Computed values

K₃Np₂O₅F₂ (No. 63) by r2SCAN+U -> energy above hull (E_hull) 70 meV/atom, density 5.60 g cm⁻³
Ni₂PdSn (No. 123) by DFT-PBEsol -> incompressibility 185 GPa
SiGeS₄ (No. 7), superlattice with a 2 + 2 repeat by GW (G0W0@r2SCAN) -> calculated Eg 4.42 eV
ZrAuIn (F-43m) by DFT-r2SCAN -> elastic modulus c11 179 GPa, elastic modulus c12 88.8 GPa, elastic modulus c44 64.7 GPa
Rb3Ce2MnS6 (C2/m) by r2SCAN+rVV10 -> average volume per atom 27.1 Å^3/atom
Gd₂Ge₂O₇ (gadolinium digermanate) (No. 1) by DFT-r2SCAN -> upper bound on the polarization switching barrier 52.4 meV/atom, polar double-well depth (upper bound) 5.5 meV/atom, upper limit on the intrinsic ferroelectric switching field Esw 294 MV/cm, excess energy of the non-polar reference phase over the polar crystal 5.5 meV/atom
Ca₄Al₆WO₁₆ (No. 217) by r2SCAN0 -> C33 120 GPa, C44 60.0 GPa, C66 60.0 GPa
Mg2ZnO3 (Immm) by DFT-r2SCAN -> shear modulus μ 111 GPa, Young's modulus of elasticity 274 GPa
C₁₂H₁₆Cl₂AuN₄O₂ (No. 2), +0.8% equibiaxial strain in (001) by DFT-r2SCAN -> calculated Eg 0.00 eV
Ca₂Ta₂O₇ (calcium pyrotantalate) (No. 12) by DFT-r2SCAN -> effective electron mass at 4° to the a* axis 2.3 m0, effective electron mass at 4° to the c direction 8.3 m0, me*[010] 14 m0
PrAgAl₃ (No. 107) by PBEsol+U (remark: doubtful: the cell isn't fully relaxed) -> DOS near EF (about ±0.2 eV) 1.876 states/eV per atom, spin polarization P close to the Fermi level 86.67 %, largest atomic spin magnetic moment 1.813 μB
PuOCl₂ (No. 71) by r2SCAN+rVV10 -> μ0M 0.50 T